First-principles data

Q: What does PET-OMat-S (machine-learned potential) give for BaCa₂SeO₆ [R3̄, No. 148] ((0001) biaxial strain, ε_∥ = +2%, ε_⊥ = 0)?
A: The lowest optical phonon at the zone centre (negative if imaginary) is 44.99 cm⁻¹.

Q: What does PET-OMat-S (machine-learned potential) give for Ti₃Mo₂Pt [P4/mmm, No. 123] (external pressure of 6 GPa)?
A: The lowest optical phonon at the zone centre (negative if imaginary) is 65.15 cm⁻¹.

Q: What does PBEsol give for ordered Sc₀.₅In₀.₅N [P4̄m2, No. 115]?
A: The lowest optical phonon at the zone centre (negative if imaginary) is 159.7 cm⁻¹, the mean electronic relative permittivity is 6.874 and the long-wavelength refractive index (mean over directions) is 2.622.

Q: What does BLYP give for GaPbIO6 [P312]?
A: The lowest optical phonon at the zone centre (negative if imaginary) is 72.84 cm⁻¹, the mean electronic relative permittivity is 4.644 and the long-wavelength refractive index (mean over directions) is 2.155.

Task: estimate the GFN1-xTB (tight binding) result for ordered InAs₀.₈Sb₀.₂ [R3m, No. 160] (external pressure of 1 GPa).
Answer: lowest optical phonon at the zone centre (negative if imaginary) -25.50 cm⁻¹

Task: estimate the r²SCAN result for In₄NP₃ [P3m1, No. 156].
Answer: lowest optical phonon at the zone centre (negative if imaginary) 43.14 cm⁻¹

Task: estimate the r²SCAN result for Hf₄AlPC₂ [P6̄m2, No. 187].
Answer: lowest optical phonon at the zone centre (negative if imaginary) 70.15 cm⁻¹

Task: estimate the PET-OMAD-S (machine-learned potential) result for γ-MoC [P-6m2] (+2% biaxial strain in the (10-10) plane).
Answer: lowest optical phonon at the zone centre (negative if imaginary) 529.4 cm⁻¹

Q: What does LDA give for Cd₂OSe [P3m1, No. 156] (external pressure of 1 GPa)?
A: The lowest optical phonon at the zone centre (negative if imaginary) is 25.14 cm⁻¹.

Task: estimate the GFN1-xTB (tight binding) result for graphite (C) [P6₃/mmc, No. 194] ([11̄00] axis strained uniaxially by +1%).
Answer: lowest optical phonon at the zone centre (negative if imaginary) 21.74 cm⁻¹

Q: What does HSE06 give for Sc2SbBi [P63/mmc] (at 2 GPa)?
A: The lowest optical phonon at the zone centre (negative if imaginary) is 60.51 cm⁻¹.

Task: estimate the r²SCAN result for MgNbIrZn [F4̄3m, No. 216].
Answer: lowest optical phonon at the zone centre (negative if imaginary) 113.1 cm⁻¹

Q: What does SevenNet-l3i5 (machine-learned potential) give for Cu2HgSiSeS2Te [Cm] (-1.5% uniaxial strain along [100])?
A: The lowest optical phonon at the zone centre (negative if imaginary) is 21.50 cm⁻¹.

Q: What does PBEsol give for NaBaCdSb [P4/nmm]?
A: The lowest optical phonon at the zone centre (negative if imaginary) is 24.10 cm⁻¹.

Task: estimate the PBEsol result for SrMgLiSi₂ [P4₂/mmc, No. 131].
Answer: lowest optical phonon at the zone centre (negative if imaginary) 88.30 cm⁻¹

Q: What does SevenNet-0 (machine-learned potential) give for Nb2TaMo3 [P2/m]?
A: The lowest optical phonon at the zone centre (negative if imaginary) is 66.39 cm⁻¹.

Q: What does vdW-DF-C09 give for CuAl2-type In₂Cu [I4/mcm, No. 140]?
A: The lowest optical phonon at the zone centre (negative if imaginary) is 74.26 cm⁻¹.

Q: What does HSE06 give for CaIrCoSi2 [I-4m2]?
A: The lowest optical phonon at the zone centre (negative if imaginary) is 185.4 cm⁻¹.

Q: What does GFN1-xTB (tight binding) give for TaIr₇ [Fm3̄m, No. 225]?
A: The lowest optical phonon at the zone centre (negative if imaginary) is 87.04 cm⁻¹.

Task: estimate the r²SCAN result for NiCu₃Ag₂ [P3̄m1, No. 164] ([0001] axis strained uniaxially by +1%).
Answer: lowest optical phonon at the zone centre (negative if imaginary) 45.81 cm⁻¹

Q: What does MACE-MPA-0 (machine-learned potential) give for Pt2Au2Cu3 [P-1]?
A: The lowest optical phonon at the zone centre (negative if imaginary) is 60.95 cm⁻¹.

Task: estimate the SevenNet-l3i5+D3(BJ) (machine-learned potential) result for Xe [P6₃/mmc, No. 194] (external pressure of 3 GPa).
Answer: lowest optical phonon at the zone centre (negative if imaginary) 26.94 cm⁻¹

Task: estimate the PET-OMat-S (machine-learned potential) result for FeSb₂ [I4/mcm, No. 140] (with the lattice vectors of FeBi₂).
Answer: lowest optical phonon at the zone centre (negative if imaginary) -62.48 cm⁻¹

Task: estimate the MACE-MPA-0 (machine-learned potential) result for Ir₂RhAl₃ [Cmmm, No. 65] (-1% biaxial strain parallel to (001)).
Answer: lowest optical phonon at the zone centre (negative if imaginary) 103.9 cm⁻¹